Computed values

Task: estimate the r2SCAN result for SnCu4P10 (space group R3m).
Answer: proportion of the phonon thermal conductivity due to interband tunnelling at 300 K in r2SCAN 6 %, r2SCAN average phonon linewidth-to-frequency ratio at 300 K 2.2 %, largest principal value of the r2SCAN BTE lattice thermal conductivity tensor at 300 K 2.84 W/mK, phonon mean free path at 50% cumulative lattice thermal conductivity at 300 K (BTE, r2SCAN) 9.1 nm, isotopically pure average lattice thermal conductivity at 300 K (r2SCAN, BTE) 2.50 W/mK and four-phonon contribution to the total scattering rate of heat-carrying phonons at 300 K (BTE, r2SCAN) 15 %

Task: estimate the r2SCAN result for ULa6O12 (space group R-3) (temperature: 300).
Answer: proportion of the phonon thermal conductivity due to interband tunnelling at 300 K in r2SCAN 9 % and four-phonon contribution to the total scattering rate of heat-carrying phonons at 300 K (BTE, r2SCAN) 5 %